Calculated properties

Crystal & Space group & System & Functional & Result \\
\hline
(11$\bar{1}$) CaMg$_{5}$Se$_{6}$ surface & C2/m & top layer Se, then 2 Mg & r2SCAN meta-GGA & outward displacement of the outermost Se atoms relative to the slab centre 0.04 Å \\
tetragonal Nd-Ni-In compound Nd₂Ni₂In & P4/mbm & (110) slab, terminated by a half layer of In, with Nd beneath & r2SCAN meta-GGA & outward displacement of the outermost In atoms relative to the slab centre -0.18 Å \\
(101) θ-CuGa$_{2}$ surface & - & top layer Ga, then Cu & r2SCAN meta-GGA & outward displacement of the outermost Ga atoms relative to the slab centre -0.28 Å \\
Lu3SnC & Pm-3m & (111) surface, ending in half a plane of C over Lu3Sn & r2SCAN meta-GGA & outward displacement of the outermost C atoms relative to the slab centre -0.29 Å \\
(10$\bar{1}$0) PdSbU surface & P6$_{3}$/mmc & top layer a half layer of U, then PdSb & r2SCAN meta-GGA & outward displacement of the outermost U atoms relative to the slab centre -0.65 Å \\
(001) PuSb$_{2}$ surface & Cmce & top layer Sb, then Pu & r²SCAN+rVV10 & outward displacement of the outermost Sb atoms relative to the slab centre -0.10 Å \\
(010) BiCuPdS$_{3}$ surface & P2$_{1}$2$_{1}$2$_{1}$ & top layer BiCuPdS$_{3}$, then BiCuPdS$_{3}$, pattern: 1 of 2 that end so & r2SCAN meta-GGA & outward displacement of the outermost Cu atoms relative to the slab centre -0.39 Å; outward displacement of the outermost Bi atoms relative to the slab centre -0.27 Å; outward displacement of the outermost Pd atoms relative to the slab centre -0.19 Å \\
(110) M-Nb$_{2}$O$_{5}$ surface & - & top layer 4 O, then 3 O & r2SCAN meta-GGA & outward displacement of the outermost O atoms relative to the slab centre -0.04 Å \\
(111) Ga$_{3}$RuY surface & Pm$\bar{3}$m & top layer a half layer of Y, then 3 Ga & r2SCAN meta-GGA & outward displacement of the outermost Y atoms relative to the slab centre -0.28 Å \\
(10$\bar{1}$0) AgGeSc surface & P$\bar{6}$2m & top layer a half layer of AgGeSc, then Ag & r2SCAN meta-GGA & outward displacement of the outermost Ag atoms relative to the slab centre -0.23 Å; outward displacement of the outermost Sc atoms relative to the slab centre -0.27 Å; outward displacement of the outermost Ge atoms relative to the slab centre 0.13 Å \\
(100) CaLiSb surface & Pnma & top layer Ca, then Li & r2SCAN meta-GGA & outward displacement of the outermost Ca atoms relative to the slab centre -0.35 Å \\
(110) CrNaO$_{6}$Si$_{2}$ surface & C2/c & top layer O, then CrO & r²SCAN+U & outward displacement of the outermost O atoms relative to the slab centre 0.05 Å \\
(001) EuGe$_{2}$Ru$_{2}$ surface & I4/mmm & top layer a half layer of Eu, then Ge & r2SCAN meta-GGA & outward displacement of the outermost Eu atoms relative to the slab centre -0.38 Å \\
(31$\bar{2}$) Mg$_{4}$NiO$_{5}$ surface & C2/m & top layer Mg$_{4}$NiO$_{5}$, then Mg$_{4}$NiO$_{5}$ & r²SCAN+U & outward displacement of the outermost Mg atoms relative to the slab centre -0.02 Å; outward displacement of the outermost O atoms relative to the slab centre 0.02 Å; outward displacement of the outermost Ni atoms relative to the slab centre -0.04 Å \\
NdCuIn & P-62m & (10-10) surface, ending in half a plane of NdCuIn over In & r2SCAN meta-GGA & outward displacement of the outermost Cu atoms relative to the slab centre -0.30 Å; outward displacement of the outermost In atoms relative to the slab centre 0.05 Å; outward displacement of the outermost Nd atoms relative to the slab centre -0.16 Å \\
BaLa2In2O7 & P42/mnm & (101) surface, ending in LaO2 over InO & r2SCAN meta-GGA & outward displacement of the outermost La atoms relative to the slab centre -0.17 Å \\
Rb5InPb8 & R-3m & (01-12) surface, ending in RbPb over Rb & r2SCAN meta-GGA & outward displacement of the outermost Rb atoms relative to the slab centre -0.30 Å; outward displacement of the outermost Pb atoms relative to the slab centre 0.00 Å \\
(021) Fe$_{2}$Te$_{2}$Y$_{5}$ surface & Cmcm & top layer Y, then Y and YTe & r²SCAN+rVV10 & outward displacement of the outermost Y atoms relative to the slab centre -0.18 Å \\
(010) Al$_{4}$BaSe$_{7}$ surface & Pc & top layer Se (out of 3 Se), then Se & r²SCAN+rVV10 & outward displacement of the outermost Se atoms relative to the slab centre 0.21 Å \\
Sr3MgPtO6 & R-3c & (11-20) surface, ending in 2 Sr over 2 O & r2SCAN meta-GGA & outward displacement of the outermost Sr atoms relative to the slab centre -0.20 Å \\
NdFeO3 & Pnma & (100) surface, ending in 2 O over Nd & r²SCAN+U & outward displacement of the outermost O atoms relative to the slab centre -0.25 Å \\
B6As & R-3m & (01-12) surface, ending in 3 B over As & r2SCAN meta-GGA & outward displacement of the outermost B atoms relative to the slab centre -0.18 Å \\
(111) Ba$_{2}$IrPtZn$_{6}$ surface & Fm$\bar{3}$m & top layer a half layer of Pt, then BaZn$_{3}$ & r2SCAN meta-GGA & outward displacement of the outermost Pt atoms relative to the slab centre -0.61 Å \\
(10$\bar{1}$) O$_{6}$PbTi$_{2}$ surface & C2/m & top layer O, then O and Ti & r2SCAN meta-GGA & outward displacement of the outermost O atoms relative to the slab centre 0.01 Å \\
(10$\bar{1}$0) LaSi$_{2}$SrZn$_{2}$ surface & P$\bar{3}$m1 & top layer a half layer of SrLa, then ZnSi & r2SCAN meta-GGA & outward displacement of the outermost Sr atoms relative to the slab centre -0.16 Å; outward displacement of the outermost La atoms relative to the slab centre -0.16 Å \\
YMg10Ag2 & Fmmm & (010) surface, ending in half a plane of Ag over 2 Mg & r2SCAN meta-GGA & outward displacement of the outermost Ag atoms relative to the slab centre -0.50 Å \\
Y2PdGa & P21/m & (100) surface, ending in Ga over Y & r2SCAN meta-GGA & outward displacement of the outermost Ga atoms relative to the slab centre -0.19 Å \\
Co4Si & I4/m & (101) surface, ending in half a plane of Si over Co & r2SCAN meta-GGA & outward displacement of the outermost Si atoms relative to the slab centre -0.26 Å \\
(0001) Ir$_{3}$La surface & R$\bar{3}$m & top layer a half layer of Ir, then La & r2SCAN meta-GGA & outward displacement of the outermost Ir atoms relative to the slab centre -0.15 Å \\
(0001) Ge$_{2}$Sr surface & P$\bar{3}$m1 & top layer a half layer of Sr, then Ge & r2SCAN meta-GGA & outward displacement of the outermost Sr atoms relative to the slab centre -0.33 Å \\
(101) As$_{4}$Cd$_{2}$Ge surface & Pnma & top layer 2 Cd, then As & r2SCAN meta-GGA & outward displacement of the outermost Cd atoms relative to the slab centre -1.04 Å \\
GeSi15 & P-1 & (21-1) surface, ending in GeSi15 over GeSi15 & r2SCAN meta-GGA & outward displacement of the outermost Ge atoms relative to the slab centre 0.49 Å \\